Calculated properties

VCoSi (No. 194) by vdW-DF3-opt1 => density of states within about 0.4 eV of the Fermi energy 1.032 states/eV per atom
NbTi$_{5}$O$_{12}$ (No. 12), H$_\text{i}$ (q = 0) defect, 36-atom cell by GFN1-xTB (tight binding) => density of states within about 0.4 eV of the Fermi energy 0.579 states/eV per atom
TaW$_{5}$Mo$_{2}$ (No. 139), V$_\text{Ta}$ (q = 0) defect, 32-atom cell by PBEsol => density of states within about 0.4 eV of the Fermi energy 0.530 states/eV per atom
V$_{2}$CAsP (No. 10) by rVV10 => density of states within about 0.4 eV of the Fermi energy 0.515 states/eV per atom, maximum zone-centre vibrational frequency of the computational cell 631.8 1/cm